the learned potential PET-MAD, at its own relaxed structure and not DFT's predicts that LaZrN₂ (space group P4mm) has a MLIP-relaxed volume of 15.68 A^3/atom, a formation energy from a machine learning potential at its own optimized geometries of -1.554 eV atom⁻¹ and a MLIP energy above competing phases (MLIP-relaxed structures) of 235 meV/atom.